Calculated properties

Ca2AsP3N8 (P1); BEEF-vdW; unit cell volume 175.3 Å³; number of formula units Z 1; volume per atom 12.52 Å³
trigonal Pb₂H₃Cl (P3̄m1); GGA-PBEsol; cell volume 97.28 Å³; number of atoms in the cell 6